Calculated properties

* rock-salt CaO (space group Fm-3m), temperature: 300, carriers: electrons, doping: 19: DFT-r2SCAN electron mobility μe at 300 K along the second-highest-mobility axis (AMSET) 68 cm²/(V s), POP share of the total electron scattering rate at 300 K (pure crystal) 97 %, inverse electron lifetime due to polar phonons in the impurity-free crystal at 300 K 44.2 per ps, electron mobility at n = 10¹⁹ cm⁻³ and 300 K (AMSET) 70 cm²/(V s), electrical conductivity at an electron concentration of 10¹⁹ cm⁻³ and 300 K (AMSET) 112 S/cm, AMSET-calculated best-axis power factor (PF) at 300 K, maximized over electron concentration 19.8 μW/(cm K²)
* rhombohedral Cs2Pd3PtSe6 (space group R-3m), temperature: 300, carriers: electrons, doping: 19: DFT-r2SCAN electron mobility μe at 300 K along the second-highest-mobility axis (AMSET) 39 cm²/(V s), POP share of the total electron scattering rate at 300 K (pure crystal) 98 %, inverse electron lifetime due to polar phonons in the impurity-free crystal at 300 K 80.0 per ps, electron mobility at n = 10¹⁹ cm⁻³ and 300 K (AMSET) 46 cm²/(V s), electrical conductivity at an electron concentration of 10¹⁹ cm⁻³ and 300 K (AMSET) 74 S/cm, AMSET-calculated best-axis power factor (PF) at 300 K, maximized over electron concentration 84.8 μW/(cm K²)